Calculated properties

According to r2SCAN, cubic MnIrCoGe (F-43m) has a magnetic moment of 5.02 μB/formula unit.